First-principles data

## Ca11Cu4In9 (space group Cmmm)
r²SCAN results
hull distance: 39 meV per atom
E_coh: 2.94 eV atom⁻¹
DOS at E_F: 0.44 per eV per atom
bare Sommerfeld coefficient: 25.0 mJ/(mol K²)
density ρ: 4.69 g cm⁻³

## NiPdSe2 (space group P-1)
r²SCAN results
hull distance: 105 meV per atom
E_coh: 3.72 eV atom⁻¹
DOS at E_F: 0.07 per eV per atom
bare Sommerfeld coefficient: 0.64 mJ/(mol K²)
density ρ: 6.46 g cm⁻³

## Ba3SnTeS4 (space group Cmcm, No. 63)
r2SCAN+rVV10 results
molar heat capacity at constant volume at 50 K: 108.9 J/(mol K)
molar heat capacity at constant volume at 100 K: 164.7 J/(mol K)
molar heat capacity at constant volume at 200 K: 200.7 J/(mol K)
molar heat capacity at constant volume at 298 K: 212.4 J/(mol K)
molar heat capacity at constant volume at 600 K: 221.4 J/(mol K)
molar heat capacity at constant volume at 1000 K: 223.2 J/(mol K)

## KTbS2 (space group R-3m, No. 166)
r2SCAN+rVV10 results
molar heat capacity at constant volume at 50 K: 27.2 J/(mol K)
molar heat capacity at constant volume at 100 K: 61.6 J/(mol K)
molar heat capacity at constant volume at 200 K: 86.8 J/(mol K)
molar heat capacity at constant volume at 298 K: 93.6 J/(mol K)
molar heat capacity at constant volume at 600 K: 98.0 J/(mol K)
molar heat capacity at constant volume at 1000 K: 99.2 J/(mol K)